Computed values

* Zr2GeSiO8 (space group C2/m): r2SCAN+rVV10 cell volume 255.2 Å³, number of atoms in the cell 24, volume per atom 10.63 Å³
* MgAs4 (space group P41212): r2SCAN+rVV10 cell volume 462.6 Å³, number of atoms in the cell 20, volume per atom 23.13 Å³